Calculated properties

Task: estimate the r²SCAN result for YPtSn (space group P-62m).
Answer: M$_{tot}$ 0.00 μB per formula unit

Task: estimate the r²SCAN result for cubic VAg$_{3}$O$_{3}$ (space group I$\bar{4}$3m, no. 217).
Answer: M$_{tot}$ 0.00 μB per formula unit

Q: What does HSE06 give for cubic FeLaO$_{3}$ (space group Pm$\bar{3}$m, no. 221) (remark: another spin order may be lower)?
A: The M$_{tot}$ is 5.0 μB per formula unit.

Task: estimate the r²SCAN result for tetragonal Mg$_{2}$ThSi$_{2}$ (space group P4/mmm, no. 123).
Answer: M$_{tot}$ 0.00 μB per formula unit

Task: estimate the LDA result for rhombohedral VNaO$_{3}$ (space group R3c, no. 161).
Answer: M$_{tot}$ 0.00 μB per formula unit

Q: What does r2SCANh give for rhombohedral WNb$_{2}$Ba$_{4}$O$_{12}$ (space group R3m, no. 160)?
A: The M$_{tot}$ is 0.00 μB per formula unit.

Q: What does r²SCAN give for tetragonal Co$_{4}$HfSr$_{2}$Si$_{4}$ (space group I4/mmm, no. 139)?
A: The M$_{tot}$ is 0.00 μB per formula unit.

Task: estimate the r2SCAN+SOC result for tetragonal CuAg$_{2}$Co (space group P4/mmm, no. 123) (remark: another spin order may be lower).
Answer: M$_{tot}$ 1.96 μB per formula unit

Task: estimate the r²SCAN result for hexagonal ZnZr$_{5}$Ge$_{3}$ (space group P6$_{3}$/mcm, no. 193).
Answer: M$_{tot}$ 0.00 μB per formula unit

Task: estimate the OFR2 result for orthorhombic AlCuCo$_{2}$ (space group Fmmm, no. 69) (remark: another spin order may be lower).
Answer: M$_{tot}$ 2.47 μB per formula unit

Q: What does r²SCAN give for Gd2O2(SO4) (space group C2/c)?
A: The M$_{tot}$ is 0.00 μB per formula unit.

Q: What does HSE06 give for monoclinic VAg$_{3}$F$_{7}$ (space group Cm, no. 8) (remark: another spin order may be lower)?
A: The M$_{tot}$ is 1.00 μB per formula unit.

Task: estimate the r²SCAN result for anglesite (PbSO$_{4}$).
Answer: M$_{tot}$ 0.00 μB per formula unit

Q: What does PBE give for orthorhombic TiCs$_{2}$PAs (space group Immm, no. 71) (remark: another spin order may be lower)?
A: The M$_{tot}$ is 0.78 μB per formula unit.

Q: What does r²SCAN give for BaCuGa (space group P-6m2) (remark: the magnetic order is undecided)?
A: The M$_{tot}$ is 0.64 μB per formula unit.

Task: estimate the HSEsol result for La4Ni3O10 (space group Cmce).
Answer: M$_{tot}$ 4.00 μB per formula unit